Formula, Symmetry, Theory, Conventional cell volume [Å³], Number of formula units Z
YAg4Al2, I4/mmm, r2SCAN, 255.6, 2